With DFT-r2SCAN, we obtain for the (110) orthorhombic Sc3IrO surface (Cmcm) a surface energy of 1.40 J/m².
With r2SCAN+rVV10, we obtain for the (11-20) wurtzite LaN surface a surface energy of 0.98 J/m².
Calculations on the (10-10) hexagonal MgFe2 surface (P63/mmc) (t_film = 4.1 Å) with PET-OMat-S (machine-learned potential) yield a surface energy of 1.44 J/m².
With DFT-r2SCAN, we obtain for the (211) surface of AlIr2O6 (Pbcn) a surface energy of 1.66 J/m².